Calculated properties

Calculations on trigonal MoSi3C4 [P3m1] with GFN1-xTB (tight binding) yield a cell volume (8 atoms) of 96.02 Å³.
With r2SCAN, we obtain for tetragonal CdInLa2 [P4/mmm] a unit cell volume of 123.2 Å³ and a number of atoms in the cell of 4.
With Stillinger-Weber (force field), we obtain for monoclinic Hg6Te5Se [Pm] a unit cell volume (Z = 1) of 392.7 Å³ and a volume per atom of 32.72 Å³.
Calculations on PtTa4C4Sn [P3m1] with PBEsol yield a unit cell volume of 155.8 Å³ and a number of atoms in the cell of 10.
Calculations on cubic SnPdLi2 [F-43m] with r2SCAN+rVV10 yield a cell volume V of 251.2 Å³ and a number of formula units Z of 4.
With r2SCAN, we obtain for triclinic Fe2As2TeSe [P-1] a unit cell volume of 202.7 Å³ and a number of formula units Z of 2.
With r2SCAN, we obtain for tetragonal IrNi9Mn2 [P4/mmm] a unit-cell volume of 136.7 Å³, a number of formula units Z of 1 and a volume per atom of 11.39 Å³.
Calculations on elemental bismuth-I with PBE yield a unit cell volume (hexagonal axes, 6 atoms) of 221.2 Å³.